DFT results

WC gives VMgO2 (space group C2/m, #12) (remark: doubtful: it includes the strain energy of another functional's geometry) a formation energy of -2.2 eV atom⁻¹.

HSE06 hybrid DFT predicts that a substitutionally disordered alloy of MgZnSe (Mg content 37.5%) (space group P63mc, #186) has a computed band gap Eg of 2.9 eV.

r2SCAN+rVV10 with HSE06 band edges predicts that La2O3(0001) [P-3m1]/La3TaO7(110) [Cmcm] has a VBO (film − the substrate) of -0.484 eV and a CBO (film − the substrate) of -0.138 eV.

r2SCAN + spin-orbit coupling gives Rb4Zn2SnGe (space group Amm2) a r2SCAN Eg w/ SOC of 0.63 eV.

r2SCAN with HSE06 band edges gives Nd on Y's site in YCuOSe (space group P4/nmm) (in the growth that favours it most) a charge-state 0 formation energy (EF at the VB maximum) of -0.01 eV.

HSE03 gives the (11-20) surface of MgPb2S2Se (space group P3m1) (6.1 Å film) a computed direct band gap of 1.325 eV.

r2SCAN meta-GGA predicts that Ru2CaP2 (space group I4/mmm, #139) has an imaginary part of the dielectric constant due to interband transitions at 3 eV of 12 and an imaginary part of the dielectric constant due to interband transitions at 5 eV of 11.

r2SCAN+rVV10 predicts that NpIn3Y2Te6 (space group C2/m, #12) has a magnetic moment per atom of 0.0 μB per atom.

r2SCAN meta-GGA predicts that Bi2EuS4 (space group Pnma, #62) has a bulk modulus B0 of 58 GPa.

r2SCAN meta-GGA gives NaPd4As3 (space group Imm2) an EFG Vzz (Na) of 0.32 ×10²¹ V/m², a ηQ(Na) of 0.49, an abs(CQ) for Na of 0.805 MHz and a highest NQR transition frequency for Na of 0.418 MHz.

optB88-vdW predicts that TaVGe4 (space group P-1, #2) has a N(E) within ~0.4 eV of EF of 0.444 states/eV per atom.

r2SCAN+U gives Na4CaFe3(PO4)4 (space group P-1) a ρ_calc of 3.52 g/cc and an energy relative to the most stable decomposition products of 7 meV atom⁻¹.